Calculated properties

Crystal; Symmetry; Method; Result
TiSn2S4Se2; P3m1; PET-MAD-S 1.6+D3(BJ) (machine-learned potential); cell volume V (Z = 1) 203.5 Å³
triclinic PdH₂TeO₆; #1; r2SCAN+rVV10; "cell volume V 104.9 Å³; number of atoms in the cell 10"
hexagonal PbRuO₃; #194; GGA-PBEsol; "cell volume V 371.8 Å³; number of atoms in the cell 30; volume per atom 12.39 Å³"
tetragonal IrMn; #123; PET-OMat-S (machine-learned potential); "cell volume V 26.60 Å³; number of atoms in the cell 2"
monoclinic Si₆GeC₅; #6; GFN1-xTB (tight binding); "cell volume V 158.4 Å³; number of formula units Z 1"
orthorhombic Zn₇SSe₆; #44; GGA-PBEsol; "cell volume V (Z = 2) 613.9 Å³; volume per atom 21.93 Å³"
Ca4Pd3Cu; Pmm2; r²SCAN; "cell volume V (Z = 1) 186.9 Å³; volume per atom 23.36 Å³"
Ga3AlAs4; Amm2; GGA-PBEsol; "cell volume V 363.3 Å³; number of formula units Z 2; volume per atom 22.70 Å³"
corundum-type V2O3; R-3c; SevenNet-0 (machine-learned potential); cell volume V (hexagonal axes, 30 atoms) 322.0 Å³
cubic nickel monosilicide; #216; GFN1-xTB (tight binding); "cell volume V 144.3 Å³; number of atoms in the cell 8"
triclinic Bi₁₂In₃CrO₂₈; #1; r²SCAN; "cell volume V 651.2 Å³; number of formula units Z 1; volume per atom 14.80 Å³"
cubic W₃Cr; #225; OFR2; "cell volume V 235.3 Å³; number of atoms in the cell 16"